Computed values

According to r²SCAN, the titanium tin nitride Ti3Sn2N5 in C2/m (biaxial ε∥ = -1%, (010) plane) has a longest center-to-vertex distance in the Sn coordination polyhedron of 2.312 angstrom and a strain perpendicular to the (010) plane of 0.328 %.